Calculated properties

[DFT (r2SCAN)] scandium zirconium boride (ScZr3B) (space group Pm-3m, No. 221): cell volume (5 atoms) = 106.8 Å³
[PET-OMat-S (machine-learned potential)] VCrFe4Pt18 (space group I4/mmm) (remark: not the ground state): volume of the unit cell = 715.8 Å³, number of formula units Z = 2, volume per atom = 14.91 Å³
[DFT-PBE] iron cobalt silicide (FeCoSi4) (space group R-3m, No. 166): cell volume V (hexagonal axes, 18 atoms) = 232.8 Å³, volume per atom = 12.93 Å³
[DFT-PBEsol] MoS (space group P63/mmc): volume of the conventional unit cell (4 atoms) = 56.00 Å³
[DFT (r2SCAN)] rock-salt LaSe: volume of the conventional unit cell (Z = 4) = 227.2 Å³
[PET-OMat-S (machine-learned potential)] CdPb3Sn2Se4Te2 (space group C2, No. 5): cell volume V (Z = 2) = 720.9 Å³
[DFT (r2SCAN)] MnCo4Cd (space group F-43m): unit cell volume = 311.0 Å³, number of atoms in the cell = 24, volume per atom = 12.96 Å³
[DFT-PBEsol] zinc aluminum gallium oxide (Zn2Al3GaO8) (space group R-3m, No. 166): volume of the unit cell (hexagonal axes) = 406.7 Å³, number of formula units Z = 3
[hybrid DFT (HSE06)] B1 BaTe: cell volume = 349.7 Å³, number of formula units Z = 4
[PBE+D3(BJ)] In2AlAs3 (space group P3m1): unit-cell volume (6 atoms) = 159.1 Å³
[DFT (r2SCAN)] gallium aluminum antimonide (GaAl4Sb5) (space group I-4m2, No. 119): conventional cell volume = 588.6 Å³, number of formula units Z = 2
[PBE+D3(BJ)] Ga3AsSb2 (space group Imm2, No. 44): unit-cell volume = 326.4 Å³, number of atoms in the cell = 12
[DFT-PBEsol] zinc-blende ZnSe (space group F-43m): unit cell volume (8 atoms) = 179.3 Å³, volume per atom = 22.41 Å³
[DFT (r2SCAN)] tantalum aluminum boride (Ta3AlB8) (space group P6/mmm, No. 191): unit cell volume (Z = 1) = 107.0 Å³
[DFT (r2SCAN)] Au2InSb (space group Pm): unit cell volume = 88.32 Å³, number of formula units Z = 1, volume per atom = 22.08 Å³
[r2SCAN+D3(BJ)] intermetallic MgLaPdAg (space group R3m, No. 160): unit cell volume (hexagonal axes) = 269.3 Å³, number of formula units Z = 3, volume per atom = 22.44 Å³